Computed values

r2SCAN predicts that KLiSiAs2 (C2/m) has a K 3p PDOS per atom integrated over occupied states of 6.0, a potassium 3p band centre (filled states only, valence band top at zero) of -15.15 eV, a Si 3p PDOS per atom integrated over occupied states of 2.5, an As 4s PDOS per atom integrated over occupied states of 1.6, an arsenic 4s band centre (filled states only, valence band top at zero) of -10.83 eV and an As 4p PDOS per atom integrated over occupied states of 4.1.
r2SCAN gives Ag5Te4 (I4/m) an Ag 4d PDOS per atom integrated over occupied states of 9.8, a silver 4d band centre (filled states only, Fermi level at zero) of -4.67 eV, a Te 5s PDOS per atom integrated over occupied states of 1.9, a tellurium 5s band centre (filled states only, Fermi level at zero) of -11.31 eV, a Te 5p PDOS per atom integrated over occupied states of 4.5 and a tellurium 5p band centre (filled states only, Fermi level at zero) of -2.74 eV.